DFT results

| Formula | Space group | Functional | Average Bader volume of Ag [Å³] | Average Bader volume of Au [Å³] | Average Bader volume of F [Å³] |
|---|---|---|---|---|---|
| AgAuF3 | P21/c | r²SCAN | 17.9 | 17.7 | 12.7 |